First-principles data

| compound | symmetry | case | functional | remark | result |
|---|---|---|---|---|---|
| InGaZnO4 | P2/m | Zn on Ga's site next to a vacancy of In, an ordered alloy | hybrid DFT (HSE06) | Zn_Ga–v_In(-4) can rearrange into a lower defect; Zn_Ga–v_In(-4) may not be converged; Zn_Ga–v_In can rearrange into a lower defect | binding energy E_b (positive if bound) for E_F at the CBM -0.96 eV |
| monoclinic hafnium(IV) oxide | P2₁/c | nitrogen–nitrogen complex (Nᵢ–Nᵢ) | DFT (r2SCAN) | the host may rearrange around N_i–N_i(-4); N_i–N_i(-4) may not be converged; N_i(-3) can rearrange into a lower defect; the host may rearrange around N_i(-3); N_i can rearrange into a lower defect | binding energy E_b (positive if bound) for Nᵢ⁻³ + Nᵢ⁻¹ → (Nᵢ–Nᵢ)⁻⁴ 1.08 eV |
| C | Fd-3m | Ge on C's site next to Mg on C's site | hybrid DFT (HSE06) | - | binding energy E_b (positive if bound) for Ge(C)⁰ + Mg(C)⁺¹ → (Ge(C)–Mg(C))⁺¹ 1.92 eV; binding energy E_b (positive if bound) for Ge(C)⁰ + Mg(C)⁰ → (Ge(C)–Mg(C))⁰ 2.76 eV; binding energy E_b (positive if bound) for Ge(C)⁰ + Mg(C)⁻¹ → (Ge(C)–Mg(C))⁻¹ 0.33 eV; binding energy E_b (positive if bound) for Ge(C)⁰ + Mg(C)⁻² → (Ge(C)–Mg(C))⁻² -1.63 eV |
| α-quartz silicon(IV) oxide | - | sulfur–sodium complex (S(O)–Naᵢ) | DFT (r2SCAN) | - | binding energy E_b (positive if bound) for S(O)⁰ + Naᵢ⁰ → (S(O)–Naᵢ)⁰ 0.46 eV |
| beta-gallium sesquioxide | - | aluminum–zirconium complex (Al(Ga)–Zr(Ga)) | PBE0 | - | binding energy E_b (positive if bound) for Al(Ga)⁰ + Zr(Ga)⁺¹ → (Al(Ga)–Zr(Ga))⁺¹ 0.03 eV |
| hafnium zirconate | Pc | scandium–silicon complex (Sc(Hf)–Si(Hf)), compositionally ordered alloy | hybrid DFT (HSE06) | some electrons of Sc_Hf–Si_Hf(-3) may be the host's own; some electrons of Si_Hf(-2) may be the host's own | binding energy E_b (positive if bound) for E_F at the CBM -0.15 eV |
| 4H-carborundum | - | magnesium–vacancy complex (Mg(Si)–V(Si)) | hybrid DFT (HSE06) | Mg_Si–v_Si(-1) can rearrange into a lower defect; the host may rearrange around Mg_Si–v_Si(-1); Mg_Si–v_Si can rearrange into a lower defect; v_Si can rearrange into a lower defect | binding energy E_b (positive if bound) for Mg(Si)⁻¹ + V(Si)⁰ → (Mg(Si)–V(Si))⁻¹ 0.37 eV |
| beta-trisilicon tetranitride | P6₃/m | hafnium–oxygen complex (Hf(Si)–Oᵢ) | DFT (r2SCAN) | - | binding energy E_b (positive if bound) for Hf(Si)⁰ + Oᵢ⁰ → (Hf(Si)–Oᵢ)⁰ 1.01 eV |